Task: estimate the r²SCAN result for ordered Mg0.5Hg0.25Zn0.25Te (#160).
Answer: unit cell volume (hexagonal axes) 789.6 Å³ and number of atoms in the cell 24

Q: What does r2SCAN+U+rVV10 give for Gd2NiO4 (#139)?
A: The unit cell volume (Z = 2) is 170.2 Å³ and the volume per atom is 12.16 Å³.